First-principles data

formula	space group	theory	remark	result
Hg3O(AsO4)	P21/c	r²SCAN	no self-trapped carrier was found	stabilization energy due to electron self-trapping 0.00 eV; self-trapping energy of a metal- or metalloid-centered electron polaron 0.00 eV
lutetium orthoaluminate	Pnma	r²SCAN	-	stabilization energy due to electron self-trapping 0.50 eV; depth of the electron polaron state below the conduction band minimum 1.93 eV; depth of the self-trapped electron level on Lu 1.93 eV